BaSrAu2Sb2 (space group P-3m1) by HSE06 → calculated SOC-corrected band gap 0.00 eV
TaRhGa (space group P-6m2) by r2SCAN → calculated SOC-corrected band gap 0.00 eV
Sc4Zr2Sn3N3 (space group C2/c) by HSE06 → calculated SOC-corrected band gap 0.00 eV
Ba0.733Sr0.267S3 (space group P-421m), random alloy by HSE06 → calculated SOC-corrected band gap 2.48 eV, calculated bowing parameter b of the energy gap -0.01 eV
AgSn5Sb4 (space group I4/mmm) by r2SCAN+rVV10 → calculated SOC-corrected band gap 0.00 eV
BaNi2Ir (space group R3m) by r2SCAN → calculated SOC-corrected band gap 0.00 eV
Sr2LaNpP4 (space group P2/m) by r2SCAN+rVV10 → calculated SOC-corrected band gap 0.00 eV
La2AgSn2 (space group P4/mbm) by r2SCAN → calculated SOC-corrected band gap 0.00 eV
A15 Zr3Sn by r2SCAN → calculated SOC-corrected band gap 0.00 eV [observed: band gap 0 eV (A15, a metal, no gap)]
LiMgAuSn (space group F-43m) by HSE06 → calculated SOC-corrected band gap 0.00 eV
Ti2NiIr2AgAl2 (space group P-4m2) by r2SCAN → calculated SOC-corrected band gap 0.00 eV
CaAuAl3 (space group I4mm) by r2SCAN → calculated SOC-corrected band gap 0.00 eV